Simulation summary

Task: estimate the DFT (r2SCAN) result for Ho2MgHfO6 (P21/c).
Answer: cell volume V 239.0 Å³, number of formula units Z 2 and volume per atom 11.95 Å³

Q: What does DFT (r2SCAN) give for V2W (I4/mmm)?
A: The unit-cell volume is 84.45 Å³, the number of atoms in the cell is 6 and the volume per atom is 14.08 Å³.

Task: estimate the DFT (r2SCAN) result for Fe3Co4Ni2Si3 (P-3m1).
Answer: volume of the conventional unit cell 132.2 Å³ and number of atoms in the cell 12

Q: What does DFT-PBEsol give for V6GaNi (Pm-3)?
A: The unit cell volume (Z = 1) is 101.6 Å³.

Task: estimate the rev-vdW-DF2 result for PbSe (Cmcm).
Answer: volume of the unit cell (8 atoms) 229.6 Å³

Task: estimate the DFT (LDA) result for ordered In0.5Al0.5S (I4/mcm).
Answer: conventional cell volume 343.7 Å³, number of atoms in the cell 16 and volume per atom 21.48 Å³

Task: estimate the DFT (r2SCAN) result for MgTiS3 (C2/c).
Answer: unit cell volume 868.1 Å³ and number of formula units Z 8

Task: estimate the DFT-PBEsol result for CrRh2O4 (Fd-3m) (remark: doubtful).
Answer: unit cell volume 598.2 Å³ and number of atoms in the cell 56